Computed values

Compound & Symmetry & Case & Theory & Remark & Result \\
\hline
C5H8NO3PS & P21/c & at 3 GPa & r2SCAN+D3(BJ) & doubtful: two programs disagree under rVV10 & harmonic mean of the directional hole effective masses 3.649 mₑ \\
Sc5ZrAu4 & P4/mmm & - & r2SCAN & - & minimum scandium–gold bond distance d_min 2.91 angstrom; minimum scandium–zirconium bond distance d_min 3.21 angstrom \\
BaLa2O4 & C2/c & - & r2SCAN & - & computed direct gap E_g^dir 3.83 eV \\
P-6m2 NbN(10-10) on Im-3 IrP3(100) & - & - & r2SCAN+rVV10 & - & shortest film–substrate distance 1.70 angstrom; interfacial dipole energy 0.691 eV \\
P-6m2 LiPd(10-10) on R-3m NaHF2(01-12) & - & - & r2SCAN+rVV10 & - & shortest film–substrate distance 1.84 angstrom; interfacial dipole energy 1.03 eV \\
LiNd4Ge4 & Pnma & - & r2SCAN & - & Fermi-level density of states 0.41 per eV per atom \\
Mg2IrZn2 & C2/c & - & r2SCAN & - & volume per atom 15.5 Å³ per atom \\
SrAlSn & P3m1 & - & LDA & - & volume per atom 27.2 Å³ per atom \\